Simulation summary

AlInN2 (Pna21) was studied in derived from G₀W₀@HSE06, where its G0W0 correction to the HSE06 band gap equals 0.60 eV.